PBEsol+DMFT gives TiPt2Al5 in I4/mmm (-2.4% uniaxial strain along [100]) an electronic heat capacity coefficient γ of 6.840 mJ/(mol K²).
PBEsol+DMFT predicts that RuRh in Pmmn (on the lattice of RuPt) has an electronic heat capacity coefficient γ of 6.832 mJ/(mol K²).
PBEsol+DMFT predicts that CCo2MgRu in P4/mmm, No. 123 (+3% equibiaxial strain in (001)) has an electronic heat capacity coefficient γ of 39.920 mJ/(mol K²).
PBEsol+DMFT predicts that MgTaCo2 in P4/mmm has an electronic heat capacity coefficient γ of 15.660 mJ/(mol K²).
PBEsol+DMFT gives MoSi6W2 in Fmmm, No. 69 an electronic heat capacity coefficient γ of 1.521 mJ/(mol K²).
PBEsol+DMFT predicts that Cu2RhSe4 in P2/m, No. 10 has an electronic heat capacity coefficient γ of 9.184 mJ/(mol K²).
PBEsol+DMFT gives Ba4NiP in P2/m, No. 10 an electronic heat capacity coefficient γ of 8.760 mJ/(mol K²).
PBEsol+DMFT gives AlMoNbNi in F-43m, No. 216 an electronic heat capacity coefficient γ of 5.080 mJ/(mol K²).
PBEsol+DMFT gives Mn4RuGe in Cmmm an electronic heat capacity coefficient γ of 75.36 mJ/(mol K²).
PBEsol+DMFT gives V3B4 in Immm an electronic heat capacity coefficient γ of 7.875 mJ/(mol K²).
PBEsol+DMFT predicts that TiVFeCo in F-43m (+0.8% biaxial strain in the (001) plane) has an electronic heat capacity coefficient γ of 33.440 mJ/(mol K²).
PBEsol+DMFT gives BaNiO6SbSr in F-43m, No. 216 (-1% equibiaxial strain in (001)) an electronic heat capacity coefficient γ of 11.10 mJ/(mol K²).
PBEsol+DMFT predicts that Li5Ni7 in Pmm2, No. 25 has an electronic heat capacity coefficient γ of 66.56 mJ/(mol K²).
PBEsol+DMFT predicts that Se6TiWZr in Cm, No. 8 has an electronic heat capacity coefficient γ of 12.312 mJ/(mol K²).
PBEsol+DMFT gives GeTi8 in I4/mmm, No. 139 an electronic heat capacity coefficient γ of 36.765 mJ/(mol K²).
PBEsol+DMFT gives Co8Si in I4/mmm an electronic heat capacity coefficient γ of 132.21 mJ/(mol K²).
PBEsol+DMFT predicts that AuNiPb2 in P-3m1, No. 164 (-2.4% equibiaxial strain in (10-10)) has an electronic heat capacity coefficient γ of 5.596 mJ/(mol K²).
PBEsol+DMFT predicts that Ru2Si4Ti3V in Amm2, No. 38 (under uniaxial strain of +3% in the [010] direction) has an electronic heat capacity coefficient γ of 29.98 mJ/(mol K²).
PBEsol+DMFT predicts that NiOsSc2 in P4/mmm, No. 123 has an electronic heat capacity coefficient γ of 3.852 mJ/(mol K²).
PBEsol+DMFT predicts that ordered Zr3.5Ti0.5CoAg3 in I4mm, No. 107 has an electronic heat capacity coefficient γ of 27.392 mJ/(mol K²).
PBEsol+DMFT predicts that Al3Cu6NbTi2 in P4/mmm, No. 123 (-1.5% equibiaxial strain in (001)) has an electronic heat capacity coefficient γ of 26.58 mJ/(mol K²).
PBEsol+DMFT predicts that MoSi2-type AlCr2 has an electronic heat capacity coefficient γ of 9.885 mJ/(mol K²).
PBEsol+DMFT predicts that LaCoRh in Imma (remark: not the ground state) has an electronic heat capacity coefficient γ of 21.567 mJ/(mol K²).
PBEsol+DMFT gives Co3N in P6322 (+1.6% biaxial strain in the (10-10) plane) an electronic heat capacity coefficient γ of 42.72 mJ/(mol K²).